We ran PBEsol on Si: silicon with 2 As added and 3 Si removed, structure 0e4e6e and found that its E − E<sub>start</sub> is -0.41 eV.